DFT results

Co8Si in I4/mmm | r2SCAN meta-GGA | plasma frequency: 5.23 eV | square root of the mean-square Fermi velocity: 4.21 ×10⁵ m/s | product of electrical resistivity ρ and carrier mean free path λ: 10.4 ×10⁻¹⁶ Ω m² | minimum unscreened plasma frequency: 4.97 eV | max. plasma freq.: 5.73 eV | resistivity × MFP along the best axis: 7.90 ×10⁻¹⁶ Ω m²
BaLa2CuS4 in Cmcm | r²SCAN+rVV10 | plasma frequency: 2.11 eV | square root of the mean-square Fermi velocity: 4.23 ×10⁵ m/s | product of electrical resistivity ρ and carrier mean free path λ: 53.2 ×10⁻¹⁶ Ω m² | minimum unscreened plasma frequency: 1.19 eV | max. plasma freq.: 3.22 eV | resistivity × MFP along the best axis: 26.1 ×10⁻¹⁶ Ω m²